Simulation summary

TlUH2Br8 (space group P-1)
functional: r²SCAN+rVV10 shifted to the HSE06 gap
computed absorption onset energy minus bandgap: 0.51 eV
absorption threshold for vertical transitions at α = 10 μm⁻¹: 3.53 eV
direct absorption coefficient at 589 nm: 0.00 per μm
ideal solar cell efficiency η (thickness L = 0.5 μm, direct absorption): 2.7 %